DFT results

NaLiReCl6 [P-31c]; r2SCAN; magnitude of e²qQ/h at the Li site 0.012 MHz; highest NQR transition frequency for Li 0.006 MHz; EFG tensor eigenvalue V_zz for Re -0.23 ×10²¹ V/m²; rhenium electric field gradient (EFG) asymmetry parameter 0.07; magnitude of e²qQ/h at the Re site 10.7 MHz; highest NQR transition frequency for Re 3.22 MHz